DFT results

* Ga2InIr3 (P4/mmm): r2SCAN stiffness matrix element C11 371 GPa, stiffness matrix element C12 125 GPa, stiffness matrix element C13 180 GPa, stiffness matrix element C33 305 GPa, stiffness matrix element C44 74.6 GPa, stiffness matrix element C66 78.1 GPa
* MnNb3O6 (C2/m): r²SCAN+U stiffness matrix element C44 71.7 GPa, stiffness matrix element C55 86.0 GPa, stiffness matrix element C66 80.8 GPa, stiffness matrix element C15 7.8 GPa, stiffness matrix element C25 -1.4 GPa, stiffness matrix element C35 2.8 GPa
* Ti2MoAl (P4/mmm): r2SCAN stiffness matrix element C11 243 GPa, stiffness matrix element C12 109 GPa, stiffness matrix element C13 96.8 GPa, stiffness matrix element C33 215 GPa, stiffness matrix element C44 54.8 GPa, stiffness matrix element C66 78.1 GPa
* Ca2CoO6W (P21/c): r²SCAN+U stiffness matrix element C46 0.6 GPa
* AsMnO6Pd (C2/c): r²SCAN+U (remark: elastically unstable) stiffness matrix element C46 56.4 GPa
* Cu2Ge2Zr (I4/mmm): r2SCAN stiffness matrix element C11 197 GPa, stiffness matrix element C12 100 GPa, stiffness matrix element C13 104 GPa, stiffness matrix element C33 199 GPa, stiffness matrix element C44 27.6 GPa, stiffness matrix element C66 59.8 GPa
* plutonium arsenide (PuAs) (Fm-3m): r²SCAN+rVV10 stiffness matrix element C11 183 GPa, stiffness matrix element C12 10.5 GPa, stiffness matrix element C44 30.1 GPa
* Ag2BaSb2Sr (P-3m1): r²SCAN+rVV10 stiffness matrix element C11 115 GPa, stiffness matrix element C12 37.8 GPa, stiffness matrix element C13 24.3 GPa, stiffness matrix element C33 57.2 GPa, stiffness matrix element C44 28.7 GPa, stiffness matrix element C14 4.2 GPa
* hcp xenon (P63/mmc): r²SCAN+rVV10 stiffness matrix element C11 8.4 GPa, stiffness matrix element C12 2.5 GPa, stiffness matrix element C13 1.7 GPa, stiffness matrix element C33 9.2 GPa, stiffness matrix element C44 2.3 GPa
* Cr2MoF8 (C2/m): r²SCAN+U stiffness matrix element C44 25.2 GPa, stiffness matrix element C55 16.2 GPa, stiffness matrix element C66 26.4 GPa, stiffness matrix element C15 -22.2 GPa, stiffness matrix element C25 5.0 GPa, stiffness matrix element C35 -4.6 GPa
* EuHgGeSe4 (Ama2): r²SCAN+rVV10 stiffness matrix element C11 63.0 GPa, stiffness matrix element C12 17.0 GPa, stiffness matrix element C13 28.1 GPa, stiffness matrix element C22 55.8 GPa, stiffness matrix element C23 28.3 GPa, stiffness matrix element C33 91.8 GPa
* MgZn7 (Fm-3m): r2SCAN stiffness matrix element C11 112 GPa, stiffness matrix element C12 57.4 GPa, stiffness matrix element C44 9.5 GPa
* Ag2Ni2O6Te (C2/m): r²SCAN+U (remark: elastically unstable) stiffness matrix element C44 -6.6 GPa, stiffness matrix element C55 3.4 GPa, stiffness matrix element C66 70.9 GPa, stiffness matrix element C15 -4.1 GPa, stiffness matrix element C25 -2.4 GPa, stiffness matrix element C35 -5.1 GPa
* Hf2TiZr4 (C2/m): r2SCAN stiffness matrix element C11 162 GPa, stiffness matrix element C12 48.6 GPa, stiffness matrix element C13 66.3 GPa, stiffness matrix element C22 145 GPa, stiffness matrix element C23 72.1 GPa, stiffness matrix element C33 141 GPa
* Sr5Si3 (I4/mcm): r2SCAN stiffness matrix element C11 67.1 GPa, stiffness matrix element C12 16.3 GPa, stiffness matrix element C13 22.2 GPa, stiffness matrix element C33 51.4 GPa, stiffness matrix element C44 24.2 GPa, stiffness matrix element C66 32.1 GPa
* Pt2RhZn6 (C2/m): r2SCAN stiffness matrix element C46 -4.5 GPa
* gamma-CuTi-type AgZr: r2SCAN stiffness matrix element C11 160 GPa, stiffness matrix element C12 51.3 GPa, stiffness matrix element C13 88.5 GPa, stiffness matrix element C33 123 GPa, stiffness matrix element C44 57.1 GPa, stiffness matrix element C66 24.5 GPa
* GeP2Sc6Te3 (C2/m): r2SCAN stiffness matrix element C46 -6.0 GPa
* AuPt5Y2 (Pbam): r2SCAN stiffness matrix element C11 281 GPa, stiffness matrix element C12 110 GPa, stiffness matrix element C13 137 GPa, stiffness matrix element C22 285 GPa, stiffness matrix element C23 136 GPa, stiffness matrix element C33 248 GPa
* titanium disilicide (TiSi2) (Pnma): r2SCAN stiffness matrix element C44 137 GPa, stiffness matrix element C55 60.4 GPa, stiffness matrix element C66 132 GPa
* As2GeTe3Y6 (C2/m): r²SCAN+rVV10 stiffness matrix element C46 20.5 GPa
* Cu2Se2SnTe2Zn (C2): r²SCAN+rVV10 stiffness matrix element C11 93.6 GPa, stiffness matrix element C12 50.4 GPa, stiffness matrix element C13 38.2 GPa, stiffness matrix element C22 80.6 GPa, stiffness matrix element C23 49.9 GPa, stiffness matrix element C33 92.6 GPa
* α-lithium ditellurite: r²SCAN+rVV10 stiffness matrix element C11 60.3 GPa, stiffness matrix element C12 16.1 GPa, stiffness matrix element C13 37.8 GPa, stiffness matrix element C22 41.5 GPa, stiffness matrix element C23 25.5 GPa, stiffness matrix element C33 92.3 GPa
* B10H4K4O19 (C2/c): r2SCAN stiffness matrix element C44 19.5 GPa, stiffness matrix element C55 31.7 GPa, stiffness matrix element C66 21.2 GPa, stiffness matrix element C15 21.3 GPa, stiffness matrix element C25 -7.8 GPa, stiffness matrix element C35 15.7 GPa